Q: What does DFT (PBE) give for HfWC₂ in R3̄m?
A: The volume of the conventional unit cell (hexagonal axes, 12 atoms) is 136.3 Å³ and the volume per atom is 11.36 Å³.

Task: estimate the DFT (PBEsol) result for Y2AgSn in Fm-3m.
Answer: volume of the conventional unit cell (16 atoms) 387.3 Å³ and volume per atom 24.21 Å³

Task: estimate the DFT (PBEsol) result for HfPo in P6₃/mmc.
Answer: volume of the conventional unit cell (4 atoms) 98.39 Å³

Task: estimate the PET-OMat-S (machine-learned potential) result for PbCdTe₂ in R3̄m.
Answer: volume of the conventional unit cell (hexagonal axes, Z = 3) 384.3 Å³

Q: What does PET-OMat-S (machine-learned potential) give for Ge₅SnSiC₅ in Pm?
A: The volume of the conventional unit cell (12 atoms) is 172.4 Å³.

Task: estimate the DFT (r2SCAN) result for Y3LuSc4In2N10 in C2.
Answer: volume of the conventional unit cell 515.7 Å³ and number of formula units Z 2

Q: What does DFT (r2SCAN) give for Ga₃Ge₂ in Cmce?
A: The volume of the conventional unit cell (40 atoms) is 820.4 Å³.

Task: estimate the PET-OMat-S (machine-learned potential) result for MnCo₂CuN in P4/mmm.
Answer: volume of the conventional unit cell (5 atoms) 51.67 Å³

Task: estimate the r2SCAN+rVV10 result for Na₂Pb₃Cl₈ in C2/m.
Answer: volume of the conventional unit cell (26 atoms) 761.5 Å³

Q: What does DFT (PBEsol) give for CsRb3Au7Sn2 in R3m?
A: The volume of the conventional unit cell (hexagonal axes, 39 atoms) is 1169 Å³ and the volume per atom is 29.99 Å³.

Task: estimate the PET-OMat-S (machine-learned potential) result for orthorhombic perovskite KNbO₃.
Answer: volume of the conventional unit cell (10 atoms) 137.3 Å³

Q: What does hybrid DFT (HSE06) give for Cs2CuSb in Cmcm?
A: The volume of the conventional unit cell is 660.0 Å³, the number of atoms in the cell is 16 and the volume per atom is 41.25 Å³.

Task: estimate the DFT (PBEsol) result for GeSi₂O₆ in C2.
Answer: volume of the conventional unit cell 234.3 Å³ and number of atoms in the cell 18

Task: estimate the hybrid DFT (HSE06) result for FeTaO₄ in P2/c.
Answer: volume of the conventional unit cell (Z = 2) 130.6 Å³

Q: What does DFT (PBEsol) give for MgYZn₂Pb in I4̄m2?
A: The volume of the conventional unit cell is 211.4 Å³ and the number of formula units Z is 2.

Task: estimate the SevenNet-0 (machine-learned potential) result for Mg₂ZnCd₂O₅ in Cm.
Answer: volume of the conventional unit cell 281.3 Å³ and number of atoms in the cell 20

Q: What does MACE-MPA-0 (machine-learned potential) give for KLi₂PS₄ in I4̄2m?
A: The volume of the conventional unit cell (Z = 2) is 350.0 Å³ and the volume per atom is 21.88 Å³.

Q: What does DFT (r2SCAN) give for Tm6Ni2Sn in Immm?
A: The volume of the conventional unit cell is 864.0 Å³ and the number of formula units Z is 4.

Task: estimate the DFT (r2SCAN) result for NbZn in P4/mmm.
Answer: volume of the conventional unit cell 31.74 Å³ and number of formula units Z 1

Task: estimate the DFT (r2SCAN) result for Ni₅CuGe₃ in P6₃/mcm.
Answer: volume of the conventional unit cell 210.2 Å³ and number of formula units Z 2

Task: estimate the DFT (PBEsol) result for kesterite Cu₂CdGeSe₄.
Answer: volume of the conventional unit cell 363.0 Å³ and number of atoms in the cell 16

Q: What does r2SCAN+rVV10 give for K₂Zn₂Ga₇P₉ in Imm2?
A: The volume of the conventional unit cell is 854.4 Å³ and the number of atoms in the cell is 40.

Task: estimate the GFN1-xTB (tight binding) result for ordered Ge₀.₇₅Si₀.₂₅ in P4̄m2.
Answer: volume of the conventional unit cell 94.88 Å³, number of atoms in the cell 4 and volume per atom 23.72 Å³

Q: What does SevenNet-0 (machine-learned potential) give for NiV2Si2 in P4/mbm?
A: The volume of the conventional unit cell is 126.0 Å³, the number of formula units Z is 2 and the volume per atom is 12.60 Å³.

Task: estimate the r2SCAN+rVV10 result for (SeOCl₂)(PO₂Cl₃) in P1.
Answer: volume of the conventional unit cell (10 atoms) 223.4 Å³

Q: What does optB88-vdW give for Pd₂IrPtGe₄ in Pm?
A: The volume of the conventional unit cell is 133.4 Å³ and the number of formula units Z is 1.

Q: What does SCAN+rVV10 give for NaLaTe₂ in R3̄m?
A: The volume of the conventional unit cell (hexagonal axes, 12 atoms) is 410.4 Å³.

Q: What does EAM (force field) give for WFe₂Al in P4/mmm?
A: The volume of the conventional unit cell is 54.65 Å³ and the number of formula units Z is 1.

Q: What does DFT (r2SCAN) give for Rh2O3(II)-type In₂O₃?
A: The volume of the conventional unit cell (20 atoms) is 248.3 Å³.

Q: What does DFT (r2SCAN) give for LiMo₂O₄ in R3m?
A: The volume of the conventional unit cell (hexagonal axes, 42 atoms) is 444.8 Å³ and the volume per atom is 10.59 Å³.

Task: estimate the r2SCAN+U+rVV10 result for Rb₂MnF₅ in Cmc2₁.
Answer: volume of the conventional unit cell (32 atoms) 588.8 Å³

Task: estimate the r2SCAN+rVV10 result for BaPd₂Ge in R3̄m.
Answer: volume of the conventional unit cell (hexagonal axes) 276.7 Å³, number of atoms in the cell 12 and volume per atom 23.06 Å³